Simulation summary

crystal & symmetry & functional & result \\
\hline
ZrO2 & P4_2/nmc, #137 & PET-OMAD-S (machine-learned potential) & unit cell volume 66.50 Å³; number of atoms in the cell 6; volume per atom 11.08 Å³ \\
Sr2NI & R-3m & DFT-PBE & conventional cell volume (hexagonal axes, Z = 3) 329.2 Å³ \\